Simulation summary

Crystal; Space group; Theory; Remark; Result
3R-copper(I) ferrite; -; PBE+D3; -; "conventional cell volume (hexagonal axes) 136.0 Å³; number of formula units Z 3"
Al2InB2As5; R3m, No. 160; MACE-MPA-0 (machine-learned potential); -; "unit cell volume (hexagonal axes) 628.8 Å³; number of formula units Z 3"
SnPd2Li; Fm-3m, No. 225; LDA; -; volume of the unit cell (Z = 4) 237.4 Å³
Ag2CoSc3; P4/mmm, No. 123; PBEsol; -; cell volume (Z = 1) 106.3 Å³
Mn3NaCs2F12; R-3, No. 148; PBE; -; "volume of the conventional unit cell (hexagonal axes, 54 atoms) 938.5 Å³; volume per atom 17.38 Å³"
elemental tin (Sn); Cmce, No. 64; PBE; -; "conventional cell volume 447.7 Å³; number of atoms in the cell 16; volume per atom 27.98 Å³"
thorium(IV) carbide (ThC); R3m, No. 160; r²SCAN; -; unit cell volume (hexagonal axes, 30 atoms) 579.9 Å³
manganese(II) orthosilicate (Mn2SiO4); Fd-3m, No. 227; PBEsol; not the ground state; "unit cell volume 588.1 Å³; number of formula units Z 8"
Cr8PaSn7GeAs7O48; Cmm2; HSE06; -; "volume of the unit cell 1498 Å³; number of formula units Z 2; volume per atom 10.40 Å³"
Ca2CdSb2; Pm; r2SCAN+rVV10; -; "unit cell volume 1313 Å³; number of atoms in the cell 45"
Al2Pt2LaZn; P-3m1, No. 164; mBEEF; -; "volume of the conventional unit cell 112.0 Å³; number of atoms in the cell 6"
PbSnZnCl6; P312, No. 149; PET-OMat-S (machine-learned potential); -; "unit cell volume 248.1 Å³; number of formula units Z 1"